First-principles data

When KNaNdTaO5 (P4/nmm) is calculated with r2SCAN meta-GGA, the rms displacement at 298 K (K, c) is 0.208 Å, the rms displacement at 298 K (K, perpendicular to c) is 0.127 Å, the rms displacement at 298 K (Na, c) is 0.093 Å, the rms displacement at 298 K (Na, perpendicular to c) is 0.094 Å, the rms displacement at 298 K (Nd, c) is 0.084 Å and the rms displacement at 298 K (Nd, perpendicular to c) is 0.069 Å.

We ran r2SCAN meta-GGA on monoclinic Ag2Hf(BO3)2 (C2/m) and found that its electrons per atom (filled shells, Ag 4d) is 9.9, its band centre from the valence band top (filled shells, Ag 4d) is -1.59 eV, its electrons per atom (filled shells, Hf 5d) is 1.8, its band centre from the valence band top (filled shells, Hf 5d) is -4.62 eV, its electrons per atom (filled shells, B 2p) is 1.0 and its band centre from the valence band top (filled shells, B 2p) is -5.20 eV.

We ran HSE06+D3 on trigonal CdSb4Te7 (P-3m1) and found that its formation energy is -0.17 eV per atom.

We ran r²SCAN+rVV10 on the (40-41) surface plane of rhombohedral Ag3Au3Ge10P12 (R3m) and found that its surface energy is 0.83 J/m².

When cubic Ti6Pd7Al16 (Fm-3m) is calculated with r2SCAN meta-GGA, the resistivity rise at 300 K is 0.36 % per K, the resistivity at 77 K is 15 μΩ cm, the resistivity of 8nm wire along best of three axes at 300 K is 130 μΩ cm, the current weighted mean free path at 300 K is 5.3 nm, the Drude lifetime at 300 K is 8.3 fs and the electronic thermal conductivity by Wiedemann Franz at 300 K is 9.0 W/(m K).

We ran r2SCAN meta-GGA on hexagonal ordered Sc2Ge0.5Si0.5C (P-6m2) and found that its formation energy is -0.69 eV per atom.

We ran HSE06 hybrid DFT on rhombohedral Ta3Mo2 (R-3m) and found that its bulk modulus is 236 GPa.

We ran HSE06 hybrid DFT on tetragonal Cu2MgGeSe4 (I-4) and found that its energy of the cheapest swap of two unlike atoms is 0.20 eV.

We ran r²SCAN+rVV10 shifted to the HSE06 gap on tetragonal RbMg4As2P (P4/mmm) and found that its calculated onset above band gap is 0.35 eV, its onset of direct absorption at 10 per μm is 3.14 eV, its direct absorption at 589 nm is 0.60 per μm and its efficiency of an ideal solar cell 0.5 μm thick by direct absorption is 15.4 %.

We ran r2SCAN meta-GGA on trigonal LiAgRhF6 (P-31c) and found that its plasma frequency is 1.16 eV, its rms Fermi velocity is 1.35 ×10⁵ m/s, its resistivity times mean free path is 52.9 ×10⁻¹⁶ Ω m², its lowest plasma frequency is 0.97 eV, its highest plasma frequency is 1.47 eV and its resistivity times mean free path along best axis is 35.1 ×10⁻¹⁶ Ω m².

We ran r2SCAN meta-GGA on the (110) surface plane of orthorhombic Sr2Ti2O5 (Imma) (top layer SrO, then TiO2) and found that its work function is 1.90 eV.

When the AlxGa1−xN (x = 0.5)/AlxGa1−xN (x = 0.6875) interface, pseudomorphic on AlN(0001) is calculated with HSE06 + spin-orbit coupling (remark: this method failed a lab check: barrier for holes), the hole barrier from the first layer into the second is 0.148 eV.

When Cu2Cr3TaS8 (R-3m) (spins parallel) is calculated with GGA-PBEsol, the calculated band gap is 0.00 eV.

When AlGaN2(0001) with a Pt2Ga3 overlayer is calculated with r2SCAN meta-GGA, the interface energy is 1.45 J/m².

When orthorhombic CoInGa2 (Cmcm) is calculated with r2SCAN meta-GGA, the field gradient Vzz (Co) is -2.86 ×10²¹ V/m², the field gradient's asymmetry (Co) is 0.11, the quadrupole coupling size (Co) is 29.1 MHz, the highest NQR line (Co) is 6.22 MHz, the field gradient Vzz (In) is -19.0 ×10²¹ V/m² and the field gradient's asymmetry (In) is 0.68.

When non-crystalline In2O3-ZnO-ZrO2 (18.2 mol% ZnO and 16.5 mol% ZrO2, balance In2O3) is calculated with r²SCAN+rVV10 (remark: a learned potential made the glass), the harmonic heat capacity (100 K) is 0.173 J/(g K), the harmonic heat capacity (150 K) is 0.250 J/(g K), the harmonic heat capacity (200 K) is 0.308 J/(g K), the harmonic heat capacity (250 K) is 0.350 J/(g K), the harmonic heat capacity (300 K) is 0.379 J/(g K) and the harmonic heat capacity (400 K) is 0.415 J/(g K).

When YSc2Pt (Cmcm) is calculated with r2SCAN meta-GGA (remark: metallic, and in good metals electrons carry most of the heat), the bulk over shear modulus is 2.84, the longitudinal sound speed is 4.03 km/s, the transverse sound speed is 1.97 km/s, the mean sound speed is 2.21 km/s, the Debye temperature is 229 K and the minimum lattice thermal conductivity is 0.53 W/(m K).

When K2SiGeH6 (Pm) is calculated with r2SCAN meta-GGA, the electron effective mass is 0.66 electron masses.

We ran r²SCAN+U on tetragonal YPu4O10 (I4/m) and found that its resistivity times mean free path along worst axis is 99.5 ×10⁻¹⁶ Ω m² and its spin polarisation of current is 100 %.

When β-SrCN2 is calculated with r2SCAN meta-GGA, the field gradient Vzz (N) is 1.39 ×10²¹ V/m², the field gradient's asymmetry (N) is 0.00, the quadrupole coupling size (N) is 0.685 MHz and the highest NQR line (N) is 0.514 MHz.

When monoclinic CuMoO3F2 (P2_1/m) is calculated with r²SCAN+U, the quadrupole coupling size (Mo) is 3.66 MHz, the highest NQR line (Mo) is 1.01 MHz, the field gradient Vzz (F) is 9.65 ×10²¹ V/m² and the field gradient's asymmetry (F) is 0.68.

We ran r2SCAN meta-GGA on tetragonal Ir5LiAl4 (P4/mmm) and found that its density is 13.63 g/cm³, its mean distance to the nearest neighbour is 2.547 Å, its lattice constant a is 2.973 Å, its lattice constant c is 14.83 Å and its mean distance from the Li site to its 14 nearest neighbours is 2.698 Å.

We ran r2SCAN meta-GGA on the (100) surface plane of tetragonal MgYSc (P4/nmm) (6.7 Å thick layer) and found that its surface energy is 1.09 J/m².

We ran r2SCAN meta-GGA on tetragonal ZnBeSi2N4 (I-4) and found that its quadrupole coupling size (Be) is 0.246 MHz, its highest NQR line (Be) is 0.123 MHz, its field gradient Vzz (N) is 1.61 ×10²¹ V/m², its field gradient's asymmetry (N) is 0.77, its quadrupole coupling size (N) is 0.796 MHz and its highest NQR line (N) is 0.750 MHz.